{"formula": "HeMg12", "sg": "P-31m", "xc": "DFT-r2SCAN", "volume of the conventional unit cell (13 atoms) [Å³]": 286.3}
{"formula": "MgB16N16", "sg": "P3m1", "xc": "DFT-r2SCAN", "unit cell volume [Å³]": 201.0, "number of atoms in the cell": 33}
{"formula": "InBSb2", "sg": "Cm", "xc": "MACE-MPA-0 (machine-learned potential)", "unit-cell volume [Å³]": 180.7, "number of formula units Z": 2}
{"formula": "intermetallic Ta3Nb5Au2", "sg": "Amm2", "xc": "DFT-HSE06", "volume of the unit cell [Å³]": 354.4, "number of formula units Z": 2}
{"formula": "aluminum bismuth arsenide (Al2BiAs)", "sg": "P-4m2", "xc": "DFT-r2SCAN", "unit-cell volume (Z = 1) [Å³]": 108.6}
{"formula": "intermetallic ZrTi5", "sg": "P-6m2", "xc": "DFT-PBEsol", "cell volume [Å³]": 106.0, "number of formula units Z": 1}
{"formula": "strontium mercury uranium oxide (Sr2Hg2U3O12)", "sg": "P-3m1", "xc": "DFT-r2SCAN", "cell volume (Z = 1) [Å³]": 278.2}
{"formula": "Ho2PoS2", "sg": "Immm", "xc": "DFT-HSE06", "unit-cell volume [Å³]": 305.7, "number of formula units Z": 2, "volume per atom [Å³]": 30.57}
{"formula": "gold", "sg": "Fm-3m", "xc": "PET-OMat-S (machine-learned potential)", "unit cell volume (4 atoms) [Å³]": 71.77, "volume per atom [Å³]": 17.94}
{"formula": "lead metasilicate", "sg": "P2/c", "xc": "LAK", "cell volume [Å³]": 917.4, "number of atoms in the cell": 60}
{"formula": "germanium diselenide", "sg": "C2/c", "xc": "PET-OMat-S+D3(BJ) (machine-learned potential)", "cell volume [Å³]": 339.7, "number of atoms in the cell": 12}
{"formula": "barium bismuth iron sulfide (Ba2BiFeS5)", "sg": "Pnma", "xc": "HSE06+D3", "cell volume V (36 atoms) [Å³]": 911.9}
{"formula": "zirconium titanium silicide (ZrTi7Si8)", "sg": "Pmmm", "xc": "MACE-MPA-0 (machine-learned potential)", "cell volume V [Å³]": 238.6, "number of formula units Z": 1}
{"formula": "TaMn2", "sg": "P63/mmc", "xc": "DFT-r2SCAN", "conventional cell volume (12 atoms) [Å³]": 171.0, "volume per atom [Å³]": 14.25}
{"formula": "Cs3SeO4F", "sg": "I4/mcm", "xc": "DFT-HSE06", "unit cell volume (Z = 4) [Å³]": 832.5}
{"formula": "Rb2SrSnIBr5", "sg": "Pmmm", "xc": "PET-OMat-S+D3(BJ) (machine-learned potential)", "unit cell volume (10 atoms) [Å³]": 420.8, "volume per atom [Å³]": 42.08}
{"formula": "CsK8Br", "sg": "I4/mmm", "xc": "optB86b-vdW", "unit cell volume (Z = 2) [Å³]": 1321, "volume per atom [Å³]": 66.06}
{"formula": "zinc niobium telluride (Zn2Nb2Te5)", "sg": "P1", "xc": "r2SCAN+rVV10", "unit cell volume [Å³]": 1914, "number of atoms in the cell": 72}
{"formula": "intermetallic ReAuGa2", "sg": "Pmma", "xc": "DFT-PBEsol", "conventional cell volume (8 atoms) [Å³]": 126.5}
{"formula": "BaZrN2", "sg": "P4/nmm", "xc": "PET-MAD-S 1.6 (machine-learned potential)", "unit cell volume (8 atoms) [Å³]": 146.4}
{"formula": "V2O3(OH)2", "sg": "C2/m", "xc": "r2SCAN+rVV10", "unit-cell volume [Å³]": 168.8, "number of formula units Z": 2}
{"formula": "vanadium niobium carbide (VNbC)", "sg": "R3m", "xc": "DFT-r2SCAN", "unit-cell volume (hexagonal axes) [Å³]": 113.6, "number of atoms in the cell": 9}
{"formula": "In3AlP4", "sg": "P3m1", "xc": "DFT-PBE", "unit cell volume [Å³]": 199.5, "number of atoms in the cell": 8}
{"formula": "BaPtAuGe2", "sg": "I-4m2", "xc": "DFT-r2SCAN", "volume of the unit cell [Å³]": 226.1, "number of atoms in the cell": 10, "volume per atom [Å³]": 22.61}
{"formula": "GaSiSb", "sg": "P-3m1", "xc": "r2SCAN+SOC", "conventional cell volume (6 atoms) [Å³]": 154.5}
{"formula": "Rb2Sc2F4Br3Cl", "sg": "I4mm", "xc": "r2SCAN+D3(BJ)", "cell volume [Å³]": 586.9, "number of formula units Z": 2, "volume per atom [Å³]": 24.46}
{"formula": "Hg2SeTe", "sg": "P3m1", "xc": "WC", "unit cell volume (4 atoms) [Å³]": 127.6}
{"formula": "SrCa2Zn2P4", "sg": "C2/m", "xc": "DFT-HSE06", "cell volume V [Å³]": 385.3, "number of formula units Z": 2}
{"formula": "aluminum tin tantalum oxide (AlSn2TaO8)", "sg": "P2", "xc": "DFT-r2SCAN", "volume of the unit cell [Å³]": 131.5, "number of atoms in the cell": 12}
{"formula": "intermetallic La4PtNi3", "sg": "Pmm2", "xc": "DFT-PBEsol", "volume of the unit cell [Å³]": 179.4, "number of atoms in the cell": 8}
{"formula": "YAsO3", "sg": "R3m", "xc": "DFT-HSE06", "unit-cell volume (hexagonal axes) [Å³]": 261.0, "number of atoms in the cell": 15, "volume per atom [Å³]": 17.40}
{"formula": "Sc5Si3", "sg": "P63/mcm", "xc": "r2SCAN+rVV10", "volume of the conventional unit cell (Z = 2) [Å³]": 312.0, "volume per atom [Å³]": 19.50}